Calculated properties

Calculations on ZnO(000-1) with a Pt3In overlayer with r²SCAN yield an interfacial energy of 0.83 J m-2.